Computed values

## ZnCoTeO6 in #163, at 600 K
r²SCAN+U results
median phonon MFP for thermal transport: 12 nm
median speed of heat-carrying phonons: 3.2 km s⁻¹
median phonon lifetime (heat-carrying modes): 3.1 ps

## PdTe2O5 in #15, at 300 K
r²SCAN+rVV10 results
median phonon MFP for thermal transport: 16 nm
median speed of heat-carrying phonons: 2.0 km s⁻¹
median phonon lifetime (heat-carrying modes): 7.8 ps